Calculated properties

| formula | space group | functional | result |
|---|---|---|---|
| La3Ga8 | Immm | r²SCAN | electrons per atom (filled shells, La 5d) 2.1; band centre from the Fermi level (filled shells, La 5d) -2.08 eV; electrons per atom (filled shells, La 4f) 0.1; band centre from the Fermi level (filled shells, La 4f) -1.61 eV; electrons per atom (filled shells, Ga 4s) 1.0; band centre from the Fermi level (filled shells, Ga 4s) -6.83 eV |
| Ti4ZnC2Bi | P-6m2 | r²SCAN | electrons per atom (filled shells, Ti 3d) 2.9; band centre from the Fermi level (filled shells, Ti 3d) -2.33 eV; electrons per atom (filled shells, Zn 3d) 10; band centre from the Fermi level (filled shells, Zn 3d) -6.75 eV; electrons per atom (filled shells, C 2p) 3.4; band centre from the Fermi level (filled shells, C 2p) -3.60 eV |
| Ti3NiIr2GaAl2 | Amm2 | r²SCAN | electrons per atom (filled shells, Ti 3d) 2.8; band centre from the Fermi level (filled shells, Ti 3d) -2.34 eV; electrons per atom (filled shells, Ni 3d) 8.9; band centre from the Fermi level (filled shells, Ni 3d) -2.35 eV; electrons per atom (filled shells, Ir 5d) 8.0; band centre from the Fermi level (filled shells, Ir 5d) -3.50 eV |
| ZrPdPtAu | I-4m2 | r²SCAN | electrons per atom (filled shells, Zr 4d) 2.9; band centre from the Fermi level (filled shells, Zr 4d) -3.26 eV; electrons per atom (filled shells, Pd 4d) 9.3; band centre from the Fermi level (filled shells, Pd 4d) -3.33 eV; electrons per atom (filled shells, Pt 5d) 9.0; band centre from the Fermi level (filled shells, Pt 5d) -3.45 eV |
| CaIrSn | P4/nmm | r2SCAN+rVV10 | electrons per atom (filled shells, Ir 5d) 8.3; band centre from the Fermi level (filled shells, Ir 5d) -2.80 eV; electrons per atom (filled shells, Sn 5s) 1.5; band centre from the Fermi level (filled shells, Sn 5s) -7.99 eV; electrons per atom (filled shells, Sn 5p) 3.3; band centre from the Fermi level (filled shells, Sn 5p) -3.12 eV |
| BaMnAgAs2 | I-4m2 | r²SCAN | electrons per atom (filled shells, As 4s) 1.8; band centre from the Fermi level (filled shells, As 4s) -10.81 eV; electrons per atom (filled shells, As 4p) 4.4; band centre from the Fermi level (filled shells, As 4p) -2.63 eV |
| cubic LaOF | F-43m | r²SCAN | electrons per atom (filled shells, La 5d) 1.0; band centre from the valence band top (filled shells, La 5d) -2.03 eV; electrons per atom (filled shells, La 4f) 0.2; band centre from the valence band top (filled shells, La 4f) -1.09 eV; electrons per atom (filled shells, O 2p) 4.8; band centre from the valence band top (filled shells, O 2p) -0.43 eV |
| RbAuSe2S | C2/c | r2SCAN+rVV10 | electrons per atom (filled shells, S 3p) 4.3; band centre from the valence band top (filled shells, S 3p) -3.16 eV |
| ZrAg2Au | I-4m2 | r²SCAN | electrons per atom (filled shells, Zr 4d) 3.2; band centre from the Fermi level (filled shells, Zr 4d) -2.41 eV; electrons per atom (filled shells, Ag 4d) 9.8; band centre from the Fermi level (filled shells, Ag 4d) -5.08 eV; electrons per atom (filled shells, Au 5d) 9.6; band centre from the Fermi level (filled shells, Au 5d) -5.03 eV |
| C6H2Cl3I | P21/c | r2SCAN+rVV10 | electrons per atom (filled shells, C 2p) 2.9; electrons per atom (filled shells, H 1s) 0.7; band centre from the valence band top (filled shells, H 1s) -6.08 eV; electrons per atom (filled shells, I 5p) 4.9; band centre from the valence band top (filled shells, I 5p) -1.60 eV; electrons per atom (filled shells, Cl 3p) 5.1 |
| KLiMnBr6 | P312 | r2SCAN+U+rVV10 | electrons per atom (filled shells, K 3p) 6.0; band centre from the valence band top (filled shells, K 3p) -12.06 eV; electrons per atom (filled shells, Mn 3d) 5.1; band centre from the valence band top (filled shells, Mn 3d) -3.96 eV; electrons per atom (filled shells, Br 4p) 5.5; band centre from the valence band top (filled shells, Br 4p) -1.44 eV |
| CuTaNbTe4 | Pm | r²SCAN | electrons per atom (filled shells, Te 5s) 1.8; band centre from the Fermi level (filled shells, Te 5s) -11.57 eV; electrons per atom (filled shells, Te 5p) 4.3; band centre from the Fermi level (filled shells, Te 5p) -3.23 eV |
| C8H12BiCu2I5N4 | P-1 | r2SCAN+rVV10 | electrons per atom (filled shells, C 2p) 2.7; band centre from the valence band top (filled shells, C 2p) -6.45 eV; electrons per atom (filled shells, N 2p) 3.7; band centre from the valence band top (filled shells, N 2p) -5.28 eV; electrons per atom (filled shells, H 1s) 0.6; band centre from the valence band top (filled shells, H 1s) -6.66 eV |
| RuAsTe | P21/c | r²SCAN | electrons per atom (filled shells, Te 5s) 1.7; band centre from the valence band top (filled shells, Te 5s) -11.50 eV; electrons per atom (filled shells, Te 5p) 4.0; band centre from the valence band top (filled shells, Te 5p) -3.35 eV |
| KUTiTe5 | Pmma | r2SCAN+rVV10 | electrons per atom (filled shells, K 3p) 6.0; band centre from the Fermi level (filled shells, K 3p) -14.67 eV; electrons per atom (filled shells, U 6d) 2.6; electrons per atom (filled shells, U 5f) 3.0; band centre from the Fermi level (filled shells, U 5f) -0.73 eV; electrons per atom (filled shells, Ti 3d) 2.8 |
| U2SbN2 | I4/mmm | r²SCAN | electrons per atom (filled shells, U 6d) 2.0; band centre from the Fermi level (filled shells, U 6d) -4.05 eV; electrons per atom (filled shells, U 5f) 2.8; band centre from the Fermi level (filled shells, U 5f) -1.35 eV; electrons per atom (filled shells, Sb 5s) 1.5; band centre from the Fermi level (filled shells, Sb 5s) -9.12 eV |
| Ag2TiTe3O12 | C2/m | r²SCAN | electrons per atom (filled shells, Te 5p) 1.2; band centre from the valence band top (filled shells, Te 5p) -6.54 eV; electrons per atom (filled shells, O 2p) 5.0; band centre from the valence band top (filled shells, O 2p) -3.31 eV |
| Eu(OH)3 | P6_3/m | r²SCAN | electrons per atom (filled shells, Eu 5d) 1.1; band centre from the valence band top (filled shells, Eu 5d) -3.10 eV; electrons per atom (filled shells, Eu 4f) 6.1; band centre from the valence band top (filled shells, Eu 4f) -0.98 eV; electrons per atom (filled shells, O 2p) 4.9; band centre from the valence band top (filled shells, O 2p) -2.66 eV |
| Y2Ir5InB2 | P4/mbm | r²SCAN | electrons per atom (filled shells, In 5p) 2.4; band centre from the Fermi level (filled shells, In 5p) -3.73 eV; electrons per atom (filled shells, B 2p) 2.5; band centre from the Fermi level (filled shells, B 2p) -4.90 eV |
| NaEuGa4 | P-6m2 | r²SCAN | electrons per atom (filled shells, Ga 4p) 2.1; band centre from the Fermi level (filled shells, Ga 4p) -2.41 eV |
| Ba2Am(BO3)2 | C2/m | r²SCAN | electrons per atom (filled shells, Ba 5p) 5.9; band centre from the Fermi level (filled shells, Ba 5p) -14.66 eV; electrons per atom (filled shells, Am 6d) 1.0; band centre from the Fermi level (filled shells, Am 6d) -6.60 eV; electrons per atom (filled shells, Am 5f) 6.9; band centre from the Fermi level (filled shells, Am 5f) -0.40 eV |
| YMgZn4 | F-43m | r²SCAN | electrons per atom (filled shells, Y 4d) 3.0; band centre from the Fermi level (filled shells, Y 4d) -2.26 eV; electrons per atom (filled shells, Zn 3d) 10; band centre from the Fermi level (filled shells, Zn 3d) -7.67 eV |
| Ni2I3Cl | C2/m | r2SCAN+U+rVV10 | electrons per atom (filled shells, Ni 3d) 8.4; band centre from the valence band top (filled shells, Ni 3d) -4.02 eV; electrons per atom (filled shells, I 5p) 5.4; band centre from the valence band top (filled shells, I 5p) -2.31 eV; electrons per atom (filled shells, Cl 3p) 5.6; band centre from the valence band top (filled shells, Cl 3p) -3.46 eV |
| BaPd2P4 | I4/mmm | r²SCAN | electrons per atom (filled shells, Ba 5p) 6.0; band centre from the Fermi level (filled shells, Ba 5p) -13.67 eV; electrons per atom (filled shells, Pd 4d) 9.3; band centre from the Fermi level (filled shells, Pd 4d) -3.69 eV; electrons per atom (filled shells, P 3p) 3.6; band centre from the Fermi level (filled shells, P 3p) -4.62 eV |
| Ba2Sr3Al6 | P-6m2 | r²SCAN | electrons per atom (filled shells, Ba 5p) 6.0; band centre from the Fermi level (filled shells, Ba 5p) -14.17 eV; electrons per atom (filled shells, Al 3p) 2.7; band centre from the Fermi level (filled shells, Al 3p) -1.88 eV |
| Mg3Pd7P4 | C2/m | r²SCAN | electrons per atom (filled shells, Pd 4d) 9.2; band centre from the Fermi level (filled shells, Pd 4d) -3.80 eV; electrons per atom (filled shells, P 3p) 3.9; band centre from the Fermi level (filled shells, P 3p) -4.65 eV |
| La2Zn3Al | Imm2 | r²SCAN | electrons per atom (filled shells, La 5d) 2.5; band centre from the Fermi level (filled shells, La 5d) -1.55 eV; electrons per atom (filled shells, La 4f) 0.1; band centre from the Fermi level (filled shells, La 4f) -1.16 eV; electrons per atom (filled shells, Zn 3d) 9.9; band centre from the Fermi level (filled shells, Zn 3d) -7.20 eV |
| Zr4CoNiBi2 | Pm | r²SCAN | electrons per atom (filled shells, Zr 4d) 3.1; band centre from the Fermi level (filled shells, Zr 4d) -1.99 eV; electrons per atom (filled shells, Co 3d) 7.8; band centre from the Fermi level (filled shells, Co 3d) -2.29 eV; electrons per atom (filled shells, Ni 3d) 8.8; band centre from the Fermi level (filled shells, Ni 3d) -2.34 eV |
| La2YSb3 | C2/m | r2SCAN+rVV10 | electrons per atom (filled shells, La 5d) 2.0; electrons per atom (filled shells, La 4f) 0.2; band centre from the Fermi level (filled shells, La 4f) -1.26 eV; electrons per atom (filled shells, Y 4d) 1.9; electrons per atom (filled shells, Sb 5s) 1.5; band centre from the Fermi level (filled shells, Sb 5s) -8.64 eV |
| Zr6AuSb2 | P-62m | r²SCAN | electrons per atom (filled shells, Sb 5p) 3.6; band centre from the Fermi level (filled shells, Sb 5p) -3.61 eV |
| TiMnRhGa | I-4m2 | r²SCAN | electrons per atom (filled shells, Ti 3d) 2.9; band centre from the valence band top (filled shells, Ti 3d) -2.21 eV; electrons per atom (filled shells, Mn 3d) 5.6; band centre from the valence band top (filled shells, Mn 3d) -2.99 eV; electrons per atom (filled shells, Rh 4d) 8.3; band centre from the valence band top (filled shells, Rh 4d) -3.21 eV |
| C18H15NO3 | P-1 | r2SCAN+rVV10 | electrons per atom (filled shells, N 2p) 3.6; band centre from the valence band top (filled shells, N 2p) -3.45 eV |